Computed values

| compound | space group | case | method | result |
|---|---|---|---|---|
| orthorhombic SnVNb₆ | Cmmm | - | r2SCAN meta-GGA | Nb–V nearest-neighbor distance 2.71 Å; distance between nearest niobium atoms 2.82 Å; Nb–Sn nearest-neighbor distance 2.87 Å |
| HgSb2Se2Cl2 | C2/m | - | optB88-vdW | lowest zone-center optical phonon frequency (negative if imaginary) 28.37 cm⁻¹ |
| monoclinic LiNaP₂O₆ | C2/c | - | r2SCAN meta-GGA | effective mass of holes at 2° to the a-axis 4.4 m₀; mh at 2° to the (001) plane normal 9.1 m₀; hole effective mass along b 10 m₀ |
| WGa | Cmcm | - | DFT-LDA | average DOS within approximately ±0.2 eV of the Fermi level 0.638 states/eV per atom; average vF 4.803 10⁵ m/s |
| In4NP3 | Pmm2 | - | GFN1-xTB (tight binding) | lowest zone-center optical phonon frequency (negative if imaginary) 49.49 cm⁻¹ |
| ferropseudobrookite (ferrous dititanate) | - | gap: own, wavelength: 589, thickness: 500 | r²SCAN+U | computed absorption onset relative to the band gap 0.10 eV; computed Kane energy at the minimum direct band gap 0.03 eV; 589 nm refractive index 2.58; optical birefringence at 589 nm 0.138 |
| Ti3Nb2C5 | C2/m | - | r2SCAN meta-GGA | modulus of rigidity 211 GPa; elastic modulus 506 GPa |
| Ti3V2B6 | Cmmm | - | r2SCAN meta-GGA | ρλ along the worst axis 18.8 ×10⁻¹⁶ Ω m² |
| AuRhSe2 | R-3m | - | r2SCAN meta-GGA | modulus of rigidity 27.2 GPa; elastic modulus 74.6 GPa; Poisson ratio 0.37; density 8.65 g cm⁻³; bulk modulus 86.3 GPa; universal anisotropy index A^U 2.8 |
| NbRh on SiGe(001) | - | - | r2SCAN meta-GGA | specific interface energy γi 0.02 J/m2 |
| Ti2PtTe6 | C2/m | at 6 GPa | HSE06+D3(BJ) | computed VBM–CBM gap 0.00 eV |
| η-carbide Ni₂Nb₄C | - | - | r2SCAN meta-GGA | Vzz at the Ni nucleus -4.01 ×10²¹ V/m²; electric field gradient asymmetry η at the nickel nucleus 0.00; Ni NQCC (absolute value) 15.7 MHz; position of the highest-frequency peak in the nickel NQR spectrum 7.86 MHz; Vzz at the C nucleus -0.12 ×10²¹ V/m²; electric field gradient asymmetry η at the carbon nucleus 0.00 |